SnAuSb [Pmn2_1, #31] | GGA-PBEsol | unit cell volume (Z = 2) 151.7 Å³
Heusler SnCo2Mn | LDA | unit cell volume (Z = 4) 199.3 Å³
Ne [Pm-3n, #223] | r²SCAN+D3(BJ)-ATM+SOC | unit cell volume (8 atoms) 147.3 Å³ | volume per atom 18.42 Å³
HfGeO4 [P-4m2, #115] | GGA-PBEsol | unit cell volume 62.29 Å³ | number of formula units Z 1 | volume per atom 10.38 Å³
Al2NiCo [Pm, #6] | PET-OMat-S (machine-learned potential) | unit cell volume (Z = 3) 142.1 Å³
Al3TiZr4 [Fmmm, #69] | SevenNet-l3i5 (machine-learned potential) | unit cell volume (Z = 4) 627.8 Å³
In2Ti7B12 [Immm, #71] | GGA-PBEsol | unit cell volume (42 atoms) 429.7 Å³
ZrRe2Pd9 [P4/mmm] | PET-OMat-S (machine-learned potential) | unit cell volume (12 atoms) 187.3 Å³
ZnBe3SeTe3 [R3m, #160] | r²SCAN | unit cell volume (hexagonal axes, Z = 3) 545.7 Å³
CuNi2Co3 [C2/m, #12] | SevenNet-0 (machine-learned potential) | unit cell volume (Z = 2) 133.4 Å³
Cu3NiCo [Cm, #8] | HSE06 (remark: doubtful) | unit cell volume (Z = 2) 118.0 Å³
Zn5NiTi2 [I4/mmm, #139] | PET-OMat-S (machine-learned potential) | unit cell volume 228.9 Å³ | number of formula units Z 2
Sb2Ga2PAs3 [Cm, #8] | SevenNet-0 (machine-learned potential) | unit cell volume 406.3 Å³ | number of atoms in the cell 16 | volume per atom 25.40 Å³
In3Ir2Co [P-3m1, #164] | GGA-PBEsol | unit cell volume 96.44 Å³ | number of formula units Z 1
ZnMg7SeTe7 [Pmm2, #25] | GGA-PBEsol | unit cell volume 507.0 Å³ | number of atoms in the cell 16
Cd2BaAs2 [I4/mmm, #139] | r²SCAN+rVV10 | unit cell volume 260.7 Å³ | number of formula units Z 2